Computed values

compound, space group, theory, result
K4P2O7, P-31m, r2SCAN, unit cell volume (Z = 1) 202.7 Å³; volume per atom 15.59 Å³
hcp In, P63/mmc, PBE, unit cell volume 55.33 Å³; number of atoms in the cell 2
LiTl4F5, I4/m, r2SCAN, volume of the conventional unit cell (Z = 2) 364.2 Å³
Zr2Ru3Sn, P-3m1, r2SCAN, unit-cell volume 101.4 Å³; number of formula units Z 1